DFT results

When a Na–P defect pair (NaCd–PTe) in zincblende CdTe is calculated with hybrid DFT (HSE06) (remark: shallow levels aren't counted), the lowest stable charge is -2 e.